DFT results

PtPd2Au (P4/mmm, #123) by EAM (force field) => elastic constant C44 60.46 GPa, Poisson's ratio (Hill average) 0.392, longitudinal speed of sound in a polycrystal 4.050 km/s, transverse speed of sound in a polycrystal 1.709 km/s, elastic Debye temperature 231.8 K
TlRaVS4 (P21/m, #11) by r2SCAN+rVV10 => field gradient Vzz (Tl) 1.57 ×10²¹ V/m², field gradient's asymmetry (Tl) 0.67, field gradient Vzz (Ra) -12.4 ×10²¹ V/m², field gradient's asymmetry (Ra) 0.53, field gradient Vzz (V) -1.50 ×10²¹ V/m², field gradient's asymmetry (V) 0.20
Pd5Si (C2/m, #12) by r2SCAN meta-GGA => shear modulus 46.7 GPa, Young's modulus 129 GPa, Poisson ratio 0.38, density 10.7 g/cm³, hydrostatic bulk modulus 175 GPa, universal anisotropy index 1.0 [experimental value: Pd5Si (monoclinic, P21): density 10.76 g/cm³ (calculated from X-ray cell)]
ordered Hg0.5Cd0.5S (P21/m, #11) by r2SCAN+rVV10 => mean Bader charge (Hg) 0.56 e, mean Bader charge (Cd) 0.93 e, mean Bader charge (S) -0.75 e
YRu3AlSn (P63/mmc, #194), biaxial ε∥ = +3.6%, (0001) plane by HSE06 hybrid DFT => density of states within about 0.4 eV of the Fermi level 0.642 states/eV per atom
SiTe2 (I-42d) by r2SCAN+rVV10 => electrons per atom (filled shells, Si 3p) 2.5, electrons per atom (filled shells, Te 5s) 1.8, band centre from the valence band top (filled shells, Te 5s) -10.81 eV, electrons per atom (filled shells, Te 5p) 4.2, band centre from the valence band top (filled shells, Te 5p) -2.36 eV
NaSc2Ti2VN6 (P-3m1, #164), double counting: fixed, bands: r2scan, kelvin: 600 by r2SCAN+DMFT at 600 K with a fixed double counting, paramagnetic => paramagnet's gap by DMFT 0.0 eV, paramagnet's largest lasting local moment along one axis by DMFT 0.41 μB, largest instantaneous local moment along one axis by DMFT 1.79 μB
CuPd2O4 (Fd-3m, #227) by r2SCAN+U => field gradient Vzz (Cu) 0.00 ×10²¹ V/m², field gradient Vzz (O) -1.97 ×10²¹ V/m², field gradient's asymmetry (O) 0.00, quadrupole coupling size (O) 1.22 MHz, highest NQR line (O) 0.366 MHz
V2CSb (P63/mmc, #194), in the unit cell of Ti2CSb by PBEsol+DMFT => largest lasting moment of a d shell in the paramagnet 0.287 μB, largest instantaneous moment of a d shell 1.849 μB, mass enhancement of the quasiparticles 1.283
(110) TaWSi4 surface (P4/mmm, #123) by r2SCAN+rVV10 => work function 4.24 eV
Mg3ZrAu4 (Im-3m) by r2SCAN meta-GGA => density 10.79 g/cm³, mean distance to the nearest neighbour 2.876 Å, lattice constant a 6.642 Å, mean distance from the Au site to its 8 nearest neighbours 2.876 Å
InGaAlP3 (C2221, #20) by HSE06 hybrid DFT => calculated band gap 2.26 eV
Sr6MgW4O18 (P1, #1) by r2SCAN+U => energy above hull 110 meV/atom, density 6.24 g/cm³
K2Li3FeO4 (P21/c, #14), at a temperature of 300 K by r2SCAN+U => lattice thermal conductivity 2.0 W/(m K), isotopically pure lattice thermal conductivity 2.0 W/(m K), lattice thermal conductivity in 100 nm grains 1.7 W/(m K), lattice thermal diffusivity 0.77 mm²/s, isochoric heat capacity 2.64 MJ/(m³ K), heat capacity weighted anharmonic linewidth percent of frequency 3.7
Cs2Te5 (Cmcm) by r2SCAN+SOC (remark: The undoped crystal's own electrons and holes change the coefficient by 10 μV/K or more up to 10¹⁸ per cm³ at 600 K and up to 10¹⁹ at 900 K, and the second set's often at heavier doping and lower temperature too. Those values, of which some even have their sign reversed, hang on the gap, and on giving electrons and holes the same relaxation time. r2SCAN usually makes a gap too narrow. HSE06 gives these bands a gap of 0.83 eV) => undoped Seebeck coefficient (300 K) -196 μV/K, undoped Seebeck coefficient (600 K) -158 μV/K, undoped Seebeck coefficient (900 K) -177 μV/K
Tl2MnSnTe4 (I-42m), Zn substituting for Tl, 1 in 8 by r2SCAN+rVV10 (remark: not the ground state) => net spin moment of the cell 19 μB, largest spin moment on one atom 4.508 μB
Sr3Al3Ge2SbO14 (P321, #150), La atom occupying a Sr lattice site, growth conditions giving the lowest defect formation energy by r2SCAN with HSE06 band edges => formation energy with Fermi level at valence band top (charge +1) -3.28 eV, formation energy with Fermi level at valence band top (charge -1) 5.95 eV
Ni2IrCu (Cmmm, #65) by r2SCAN meta-GGA => Curie temperature 179 K, mean field temperature 234 K, Curie Weiss temperature 226 K, magnon bandwidth 523 meV
YHBr2 (P63/mmc, #194) by r2SCAN+D3(BJ) => calculated band gap 4.02 eV
wurtzite BP (P63mc), holes by r2SCAN+SOC => Seebeck coefficient at 600 K (doping 1e+18 per cm³) 533 μV/K, Seebeck coefficient at 600 K (doping 1e+19 per cm³) 337 μV/K, Seebeck coefficient at 600 K (doping 1e+20 per cm³) 156 μV/K, Seebeck coefficient at 600 K (doping 1e+21 per cm³) 48 μV/K
V2Pt9Zn (P4/mmm, #123) by r2SCAN meta-GGA => states at Fermi level with spin-orbit coupling 0.71 per eV per atom, cohesive energy with spin-orbit coupling 5.24 eV/atom
Sr3ScP3 (P21/c, #14), O atom occupying a P lattice site, 4e (0.38, 0.08, 0.66) by HSE06 hybrid DFT => transition level above valence band (+1/0) 2.02 eV, transition level below conduction band (+1/0) 0.33 eV
Heusler Ni2MnSn (Fm-3m, #225) by BEEF-vdW => magnetic moment 1.04 μB/atom [experimental value: saturation moment per atom 1.02 μB]
Mn3Pd5 (Cmmm, #65), at a temperature of 600 K by r2SCAN meta-GGA => cubic forces at classical thermal displacements percent of harmonic 25, four phonon percent of heat carrying phonons scattering 14, tunnelling percent of conductivity 12